Calculated properties

We ran MS-PBEl on cubic CuV4Te8 (F-43m) and found that its magnetic moment is 0.53 Bohr magnetons per atom.

We ran r²SCAN on cubic RuSb2 (Pa-3) and found that its magnetic moment is 0.00 Bohr magnetons per atom.

When monoclinic NiCaP2O7 (P21/c) is calculated with r2SCAN+U, the magnetic moment is 0.00 Bohr magnetons per atom.

We ran r2SCAN+rVV10 on LiAgPuCl6 (P-31c) and found that its magnetic moment is 0.44 Bohr magnetons per atom.

We ran HSE on tetragonal ScBa2Si2O7Br (P4bm) and found that its magnetic moment is 0.00 Bohr magnetons per atom.

When VTaO4 (F222) is calculated with GGA-PBEsol (remark: not the ground state), the magnetic moment is 0.00 Bohr magnetons per atom.

We ran r²SCAN on CaPu(PO4)2 (C2/m) and found that its magnetic moment is 0.33 Bohr magnetons per atom.

When tetragonal Ni3Pd2PtMn4 (P4mm) is calculated with HSE (remark: doubtful: it relaxed to a cell whose proportions differ from the given one's by over 8%), the magnetic moment is 2.05 Bohr magnetons per atom.